tetragonal Ba1 O6 Sr1 Tc2 in P4/mmm, tetragonal / HSE06 / cell volume V: 126.4 Å³ / number of formula units Z: 1 / volume per atom: 12.64 Å³
trigonal C4 Ge4 Hf1 Si7 in P3m1, trigonal / rev-vdW-DF2 / cell volume V: 242.3 Å³ / number of formula units Z: 1
tetragonal La1 Rh1 Si1 in P4/nmm, tetragonal / r2SCAN / cell volume V: 132.2 Å³ / number of atoms in the cell: 6
triclinic C₆H₁₄Fe₂N₄O₄Se₂ in P1̄, triclinic / r2SCAN+D3(BJ) / cell volume V: 349.8 Å³ / number of atoms in the cell: 32
monoclinic Li1 Mn3 O6 in Cm, monoclinic / PBE+U / cell volume V: 202.4 Å³ / number of atoms in the cell: 20
rhombohedral Ag3 As1 S3 Te1 in R3m, rhombohedral / HSE06 / cell volume V (hexagonal axes): 850.9 Å³ / number of formula units Z: 3
PbAl2SnO6 in P-3m1 / SevenNet-l3i5 (machine-learned potential) / cell volume V (10 atoms): 124.9 Å³
hexagonal N1 Sc1 Sn1 Zr1 in P6₃mc, hexagonal / PBEsol / cell volume V (Z = 2): 133.1 Å³ / volume per atom: 16.64 Å³